BLYP gives orthorhombic Ru3Co2RhAl6 intermetallic in Cmmm a cell volume V (Z = 2) of 325.7 Å³.
optB86b-vdW gives rock-salt EuS in Fm-3m a volume of the unit cell (Z = 4) of 193.8 Å³.
DFT-PBEsol gives rhombohedral NbW3 intermetallic in R-3m a cell volume V (hexagonal axes, 36 atoms) of 594.3 Å³.
DFT-PBEsol predicts that Ga6P3As2Sb in P-4m2 has a conventional cell volume of 266.6 Å³, a number of formula units Z of 1 and a volume per atom of 22.22 Å³.
HSEsol gives Ti3MoCu2 in P4/mmm a conventional cell volume of 87.01 Å³, a number of atoms in the cell of 6 and a volume per atom of 14.50 Å³.
DFT-HSE06 gives CoP in Pnma a unit cell volume of 88.72 Å³ and a number of atoms in the cell of 8.
DFT-HSE06 gives tetragonal B4CO4 in I-4 a unit cell volume (Z = 2) of 118.9 Å³.
DFT-HSE06 predicts that orthorhombic MoNi intermetallic in Pmma has a cell volume of 50.89 Å³ and a number of formula units Z of 2.